Simulation summary

When Al4CON2 (I-42m) (at 300 K) is calculated with r2SCAN, the lattice thermal conductivity (kL) is 89 W m-1 K-1, the lattice thermal conductivity κ_pure of isotopically pure material is 89 W m-1 K-1, the lattice thermal conductivity of a polycrystal with 100 nm grains is 46 W m-1 K-1, the lattice heat diffusivity is 37 mm²/s, the CV is 2.42 MJ/(m³ K) and the anharmonic phonon linewidth as a percentage of phonon frequency (weighted by heat capacity) is 0.32.
We ran r²SCAN with HSE06 band edges on antisite Ba on the Sr sublattice (BaSr) in ordered Ba₀.₅Sr₀.₅O (#166) (growth conditions giving the lowest defect formation energy) and found that its E_f(q = +1, EF = E_VBM) is -0.43 eV and its E_f(q = 0, EF = E_VBM) is 0.25 eV.
We ran r²SCAN with HSE06 band edges on a Si vacancy (VSi) in orthorhombic barium orthosilicate (growth conditions giving the lowest defect formation energy) (remark: further charges may be stable) and found that its E_form (EF at midgap) is 1.97 eV.
When BaZrN₂ (#129) is calculated with r2SCAN, the cell volume per atom is 18.3 Å^3/atom.
We ran PET-OMat-S (machine-learned potential) on Ni₂CoTaO₆ (#146) and found that its bulk modulus is 181 GPa.
When vanadium disulfide (VS₂) (#164) (at the lattice parameters of SeS₂) is calculated with PBEsol+DMFT, the maximum long-time d-shell magnetic moment in the paramagnetic phase is 1.005 Bohr magnetons, the largest equal-time local magnetic moment of any d shell is 1.927 Bohr magnetons and the mass enhancement m*/m is 1.960.
We ran r²SCAN+SOC on Ba₃Ga₂O₆ (#139) and found that its undoped Seebeck coefficient at 900 K in the density-of-states scattering model is -779 μV/K.
We ran r2SCAN on Zr(PO₄)F (#15) and found that its phonon cut-off frequency ν_max is 1211 1/cm, its frequency of the uppermost LO branch as q → 0 is 1210 1/cm, its average phonon frequency is 456 1/cm, its Debye temperature from the mean phonon frequency is 875 K, its largest frequency gap in the phonon band structure is 331 1/cm and its E_ZPE is 84.8 meV/atom.